rhombohedral AlF3(10-14)/rhombohedral SrCN2(01-12) stack by r2SCAN+rVV10 → work of separation 1.14 J/m², shortest distance across 1.93 Å, interface dipole 3.67 eV
SrCa2MgTe4 (R-3m) by DFT (r2SCAN) → volume 32.1 Å³ per atom